At the DFT-r2SCAN level, Fr2RbAsF6 (Fm-3m) shows a unit cell volume (40 atoms) of 857.2 Å³.

According to CHGNet 0.3.0 (machine-learned potential), La2WO6 (I-42m) has a unit cell volume (18 atoms) of 305.1 Å³.

According to HISS, tetragonal intermetallic Mn2AlIn (P4/mmm, #123) (remark: doubtful) has a unit cell volume (4 atoms) of 74.23 Å³.

At the DFT-r2SCAN level, Ti2IrAl5 (C222) shows a unit cell volume of 242.7 Å³ and a number of formula units Z of 2.

According to DFT-r2SCAN, Ba2CdGa7 (P-4m2) has a unit cell volume of 230.2 Å³ and a number of atoms in the cell of 10.

According to SevenNet-0 (machine-learned potential), Mn3Al5 (Cmmm) (remark: doubtful: it relaxed to a cell whose proportions differ from the given one's by over 8%) has a unit cell volume (Z = 2) of 216.0 Å³ and a volume per atom of 13.50 Å³.

According to DFT-PBEsol, hexagonal intermetallic Rh3In (P6_3/mmc, #194) has a unit cell volume of 119.0 Å³, a number of atoms in the cell of 8 and a volume per atom of 14.87 Å³.

At the DFT-r2SCAN level, RbBa4Nb13O22 (I4mm) shows a unit cell volume of 1097 Å³ and a number of formula units Z of 2.

At the DFT-r2SCAN level, cubic Rh2ZnGe (rhodium zinc germanide) (Fm-3m, #225) shows a unit cell volume (16 atoms) of 215.7 Å³.

According to DFT-PBEsol, tetragonal intermetallic Ta2NiAu (P4mm, #99) has a unit cell volume of 62.64 Å³ and a number of atoms in the cell of 4.

At the DFT-PBE level, TiAl3-type Ga3Nb shows a unit cell volume of 128.9 Å³ and a number of formula units Z of 2.

At the r2SCAN+rVV10 level, LaBiOS2 (P4/nmm) shows a unit cell volume of 227.2 Å³, a number of formula units Z of 2 and a volume per atom of 22.72 Å³.

At the DFT-HSE06 level, orthorhombic RuNiSi (ruthenium nickel silicide) (Pnma, #62) shows a unit cell volume of 140.2 Å³, a number of atoms in the cell of 12 and a volume per atom of 11.68 Å³.

At the DFT-PBEsol level, rhombohedral YIn5AlN7 (yttrium indium aluminum nitride) (R3m, #160) shows a unit cell volume (hexagonal axes) of 513.2 Å³ and a number of atoms in the cell of 42.

According to DFT-r2SCAN, rhombohedral Al2Ga3P3As2 (R3m, #160) has a unit cell volume (hexagonal axes) of 639.6 Å³, a number of atoms in the cell of 30 and a volume per atom of 21.32 Å³.

At the DFT-r2SCAN level, hexagonal intermetallic CoBe4Al (P-6m2, #187) shows a unit cell volume (Z = 2) of 106.7 Å³.

At the rev-vdW-DF2 level, tetragonal intermetallic ZrHg (P4/mmm, #123) shows a unit cell volume (2 atoms) of 42.00 Å³.

According to DFT-PBEsol, trigonal ZrMoN2 (zirconium molybdenum nitride) (P-3m1, #164) has a unit cell volume (Z = 1) of 43.19 Å³.

According to r2SCAN+U, orthorhombic Ru2WO6 (ruthenium tungsten oxide) (Pmn2_1, #31) has a unit cell volume (Z = 2) of 198.4 Å³.

According to DFT-PBE, quartz-type germanium dioxide has a unit cell volume (9 atoms) of 129.6 Å³.

According to HSE06+D3, orthorhombic IF5 (iodine pentafluoride) (Cmc2_1, #36) has a unit cell volume (24 atoms) of 407.5 Å³.

According to MACE-MPA-0 (machine-learned potential), triclinic K2Bi2O5 (potassium bismuth oxide) (P1, #1) has a unit cell volume of 189.5 Å³ and a number of atoms in the cell of 9.

According to optB88-vdW, tetragonal intermetallic Tc2Al (I4/mmm, #139) has a unit cell volume of 85.90 Å³ and a number of formula units Z of 2.

According to DFT-PBEsol, CdTe (cadmium telluride) has a unit cell volume (8 atoms) of 270.8 Å³.